Simulation summary

[r²SCAN+rVV10] CaIn2Bi in P4/mmm: unit cell volume (4 atoms) = 109.8 Å³, volume per atom = 27.44 Å³